Crystal; Space group; Theory; Remark; Net magnetic moment [μB/formula unit]
Al₃CoNi₂; P3m1; DFT (PBEsol); another spin order may be lower; 1.4